DFT results

1. Ag2HgSiSe4 (space group I-42m), hole transport: r²SCAN + spin-orbit coupling (remark: The undoped crystal's own electrons and holes change the coefficient by 10 μV/K or more up to 10¹⁹ per cm³ at 600 K and up to 10²⁰ at 900 K, and the second set's often at heavier doping and lower temperature too. Those values, of which some even have their sign reversed, hang on the gap, and on giving electrons and holes the same relaxation time. r2SCAN usually makes a gap too narrow. HSE06 gives these bands a gap of 0.94 eV) maximum S²σ/τ at room temperature 12 ×10¹⁰ W/(m K² s), maximum S²σ/τ at 600 K 34 ×10¹⁰ W/(m K² s), maximum S²σ/τ at 900 K 52 ×10¹⁰ W/(m K² s)
2. MAX-phase Ti2GaN, Sb at the Ga position, 1 in 8: DFT-r2SCAN energy of substitution 0.63 eV
3. L21 Co2FeAl, dilute limit of Si doping: DFT-r2SCAN (remark: it replaces Al) E_sol at the solubility limit -0.08 eV, volume difference relative to the pure host -1.6 Å³ per solute atom
4. ordered In0.5Ga0.5S (space group Cm): rev-vdW-DF2 average nearest-neighbor distance at the 3-coordinate S site 2.484 Å
5. NiAlGe (space group F-43m): DFT-PBEsol average DOS within approximately ±0.2 eV of the Fermi level 0.342 states/eV per atom, average Fermi velocity 8.937 10⁵ m/s, Drude ħω_p (rms average over x, y and z) 7.215 eV, ρ_0λ averaged over transport directions 8.910 10⁻¹⁶ Ω m²
6. TaV2W2 (space group R-3m): DFT-r2SCAN interband contribution to ε_2 at 0.5 eV 105, interband contribution to ε_2 at 0.75 eV 84, interband contribution to ε_2 at 1 eV 40, interband contribution to ε_2 at 1.25 eV 29, interband contribution to ε_2 at 1.5 eV 29, interband contribution to ε_2 at 2 eV 26
7. KYb(C2O4)2·4H2O (space group C2/c): r²SCAN+rVV10 shifted to the HSE06 gap n_∞ 1.51, optical dielectric constant 2.28, refractive index at a wavelength of 589 nm 1.52, long-wavelength refractive-index anisotropy 0.052, 589 nm birefringence 0.054, Abbe value 73
8. F-43m GaP(110) on I-42d CuInS2(110): DFT-HSE06 (remark: this method missed its lab check) barrier height for electrons going from CuInS2 to GaP 1.03 eV
9. Y12Co6Bi (space group Im-3): DFT-r2SCAN μ_0M_s 0.027 T, spin polarization P at the Fermi energy 61 %
10. Mg8AgAu2 (space group Immm): DFT-r2SCAN average partial charge on magnesium by Bader partitioning 1.43 e, average partial charge on silver by Bader partitioning -3.61 e, average partial charge on gold by Bader partitioning -3.93 e
11. Ti2ZrRuN4 (space group P-6m2), at 3 GPa: HSE12 cell volume per atom 10.2 Å³ per atom
12. Ga7P4Sb3 (space group R3m): DFT-r2SCAN lowest optical-branch frequency at the BZ center (negative for an imaginary mode) 32.83 cm⁻¹
13. V2Ni (space group Fmmm), +1% biaxial strain in the (010) plane: DFT-PBEsol lowest optical-branch frequency at the BZ center (negative for an imaginary mode) 142.8 cm⁻¹
14. La2Fe2S5 (space group Cmc21), at 300 K: DFT-r2SCAN lattice contribution to the thermal conductivity along a within one grain of size 100 nm 0.87 W/(m K), phonon thermal conductivity in the b direction inside one 100 nm grain 0.70 W/(m K), lattice thermal conductivity along the c axis within a single 100 nm grain 0.63 W/(m K)
15. Y3PdIn2Al3 (space group P-62m): DFT-r2SCAN cell volume per atom 21.9 Å³ per atom
16. P63mc MgTe (10-10) on top of P-3m1 BaMg2Bi2 (10-11): r²SCAN+rVV10 interfacial work of separation 0.452 J/m^2, minimum atom–atom distance between film and substrate 2.89 Å, dipole potential step across the interface 1.13 eV